When MnRb2Br4 (I4/mmm) is calculated with r2SCAN+U+rVV10, the elastic constant (C11) is 40.3 GPa, the elastic constant (C12) is 8.7 GPa, the elastic constant (C13) is 12.6 GPa, the elastic constant (C33) is 40.8 GPa, the elastic constant (C44) is 4.4 GPa and the elastic constant (C66) is 10.7 GPa.
When 3R-copper indium oxide (shear strain of +3.38% between the [0001] and [11-20] directions) is calculated with PBEsol, the energy relative to the unstrained cell is 0.875 meV/atom and the shear stress is 0.611 GPa.
We ran r2SCAN+U on NpYTl2Cl8 (P2/m) and found that its volume is 33.8 Å³/atom.
When thallium cadmium trichloride (Imma) is calculated with PBEsol, the theoretical widest gap near the Fermi level is 2.240 eV and the theoretical gap between filled and empty levels is 2.240 eV.
We ran HSE06 on ZnAg2KF5 (Immm) and found that its theoretical band gap is 3.41 eV.
We ran HSE12s+SOC on SnPb4S3Se2 (Imm2) (-1% isotropic strain within the (100) plane) and found that its theoretical smallest direct gap is 0.206 eV, its energy relative to the unstrained cell is -0.712 meV/atom and its mean in-plane stress, positive in tension is -0.843 GPa.
We ran SevenNet-0 (machine-learned potential) on a neutral P vacancy defect (VP) (next to 3 Al and 1 In) in AlInPAs (P1) (supercell size: 32 atoms, reference: pure elements) and found that its formation energy is 2.99 eV.
We ran r2SCAN+rVV10 on WNbS5 (P2_1/m) and found that its formation energy is -0.89 eV/atom.